Simulation summary

CsInRuH6 (P312, trigonal)
functional: r2SCAN+D3(BJ)-ATM
lowest optical phonon at the zone centre (negative if imaginary): 37.25 cm⁻¹
mean electronic relative permittivity: 4.236
long-wavelength refractive index (mean over directions): 2.058
birefringence (extraordinary less ordinary index): -0.356

NaAlP2S6 (Fdd2, orthorhombic)
functional: r2SCAN
mean Bader basin volume (Na): 9.8 Å³
mean Bader basin volume (Al): 4.8 Å³
mean Bader basin volume (P): 11.0 Å³
mean Bader basin volume (S): 32.4 Å³